elpasolite Cs2KBiF6 by r²SCAN (remark: has imaginary modes) => ε_∞ 2.29, index of refraction (n) 1.51, refractive index anisotropy (Δn) 0.000, sub-bandgap reflectance 0.042, α_el 15.9 Å³ per formula unit, wavenumber of the highest-lying longitudinal polar phonon 400 cm^-1
monoclinic KLiSi2O5 (P21, No. 4) by HSE06 => ε_∞ 2.35, index of refraction (n) 1.53, refractive index anisotropy (Δn) 0.013, sub-bandgap reflectance 0.044, α_el 8.72 Å³ per formula unit; vs experiment: KLiSi2O5 (phase not stated): refractive index 1.54 (at 589 nm, greatest principal value)
Ba3LaBiS6 (R-3c) by HSE06 => ε_∞ 5.74, index of refraction (n) 2.40, refractive index anisotropy (Δn) 0.179, sub-bandgap reflectance 0.169, α_el 46.1 Å³ per formula unit
rhombohedral LiSbS2 (R-3, No. 148) by r²SCAN => ε_∞ 7.22, ionic part of the relative permittivity 14.5, index of refraction (n) 2.69, refractive index anisotropy (Δn) 0.372, sub-bandgap reflectance 0.209, α_el 14.3 Å³ per formula unit
monoclinic palladium diphosphide (C2/c, No. 15) by HSE06 => ε_∞ 15.4, index of refraction (n) 3.93, refractive index anisotropy (Δn) 0.241, sub-bandgap reflectance 0.353, α_el 10.0 Å³ per formula unit
gamma-Cu3SbS3 by r²SCAN => ε_∞ 9.71
tetragonal Zn2MnPN4 (I-42m, No. 121) by HSE06 => ε_∞ 7.68, index of refraction (n) 2.77, refractive index anisotropy (Δn) 0.504, sub-bandgap reflectance 0.221, α_el 14.1 Å³ per formula unit
orthorhombic BaAl2Te2Se2 (Cccm, No. 66) by r2SCAN and r2SCAN+rVV10 => ε_∞ 5.45, ionic part of the relative permittivity 3.68, index of refraction (n) 2.33, refractive index anisotropy (Δn) 0.271, sub-bandgap reflectance 0.160, α_el 32.1 Å³ per formula unit
Ca3Al2P4 (C2/c) by r²SCAN => ε_∞ 7.69, ionic part of the relative permittivity 8.88, index of refraction (n) 2.77, refractive index anisotropy (Δn) 0.135, sub-bandgap reflectance 0.221, α_el 33.0 Å³ per formula unit
rhombohedral MgZnS2 (R3m, No. 160) by HSE06 => ε_∞ 4.41, index of refraction (n) 2.10, refractive index anisotropy (Δn) 0.025, sub-bandgap reflectance 0.126, α_el 10.7 Å³ per formula unit
double perovskite lanthanum magnesium titanate by HSE06 => ε_∞ 4.48, index of refraction (n) 2.12, refractive index anisotropy (Δn) 0.031, sub-bandgap reflectance 0.128, α_el 15.7 Å³ per formula unit
Ba2BiRuO6 (Fm-3m) by HSE06 => ε_∞ 6.92, index of refraction (n) 2.63, refractive index anisotropy (Δn) 0.000, sub-bandgap reflectance 0.202, α_el 24.2 Å³ per formula unit
triclinic NbP2Se6 (P1, No. 1) by HSE06 => ε_∞ 8.39, index of refraction (n) 2.90, refractive index anisotropy (Δn) 0.656, sub-bandgap reflectance 0.237, α_el 39.2 Å³ per formula unit
monoclinic Ba4La2RuSbO12 (C2/m, No. 12) by r2SCAN and HSE06 => ε_∞ 4.37, ionic part of the relative permittivity 20.8, index of refraction (n) 2.09, refractive index anisotropy (Δn) 0.021, sub-bandgap reflectance 0.124, α_el 40.2 Å³ per formula unit
triclinic BGGSe (P1, No. 1) by r2SCAN and r2SCAN+rVV10 => ε_∞ 6.61, ionic part of the relative permittivity 7.11, index of refraction (n) 2.57, refractive index anisotropy (Δn) 0.110, sub-bandgap reflectance 0.194, α_el 41.3 Å³ per formula unit
chalcopyrite zinc silicon phosphide (I-42d, No. 122), r2SCAN+rVV10 optimized structure by r²SCAN => ε_∞ 9.49; vs experiment: electronic permittivity 9.26 (in the basal plane, 300 K, infrared reflectivity)